## Ir$_2$ZrHfLi$_2$Ge$_2$ [P$\bar{4}$m2, no. 115]
r2SCAN results
electrons per atom (filled shells, Ge 4s): 1.3
band centre from the valence band top (filled shells, Ge 4s): -9.21 eV
electrons per atom (filled shells, Ge 4p): 3.2
band centre from the valence band top (filled shells, Ge 4p): -3.30 eV

## intermetallic K$_3$Au$_5$In [Imma, no. 74]
r2SCAN results
electrons per atom (filled shells, K 3p): 6.0
band centre from the Fermi level (filled shells, K 3p): -15.05 eV
electrons per atom (filled shells, Au 5d): 9.8
band centre from the Fermi level (filled shells, Au 5d): -4.18 eV
electrons per atom (filled shells, In 5s): 1.3
band centre from the Fermi level (filled shells, In 5s): -5.39 eV

## intermetallic La$_4$Mg$_5$ [I4/mmm, no. 139]
r2SCAN results
electrons per atom (filled shells, La 5d): 2.7
band centre from the Fermi level (filled shells, La 5d): -1.12 eV
electrons per atom (filled shells, La 4f): 0.1
band centre from the Fermi level (filled shells, La 4f): -0.65 eV

## strontium nickel silicide (SrNi$_2$Si$_3$) [Cmcm, no. 63]
r2SCAN results
electrons per atom (filled shells, Ni 3d): 8.9
band centre from the Fermi level (filled shells, Ni 3d): -2.96 eV
electrons per atom (filled shells, Si 3p): 3.2
band centre from the Fermi level (filled shells, Si 3p): -4.49 eV

## TlNaP$_2$O$_6$ [C2/c, no. 15]
r2SCAN results
electrons per atom (filled shells, O 2p): 5.0
band centre from the valence band top (filled shells, O 2p): -3.40 eV

## intermetallic RaSr$_3$Sn$_2$ [Pmc2$_1$, no. 26]
r2SCAN results
electrons per atom (filled shells, Sn 5s): 1.7
band centre from the valence band top (filled shells, Sn 5s): -6.33 eV
electrons per atom (filled shells, Sn 5p): 4.4
band centre from the valence band top (filled shells, Sn 5p): -0.89 eV

## W$_2$NiLa$_2$Ba$_2$O$_{12}$ [R$\bar{3}$m, no. 166]
r²SCAN+U results
electrons per atom (filled shells, Ba 5p): 5.9
band centre from the valence band top (filled shells, Ba 5p): -11.18 eV
electrons per atom (filled shells, La 5d): 1.1
band centre from the valence band top (filled shells, La 5d): -3.08 eV
electrons per atom (filled shells, La 4f): 0.2
band centre from the valence band top (filled shells, La 4f): -1.98 eV

## intermetallic MoPd$_7$ [I4/mmm, no. 139]
r2SCAN results
electrons per atom (filled shells, Mo 4d): 4.9
band centre from the Fermi level (filled shells, Mo 4d): -3.22 eV
electrons per atom (filled shells, Pd 4d): 9.2
band centre from the Fermi level (filled shells, Pd 4d): -2.96 eV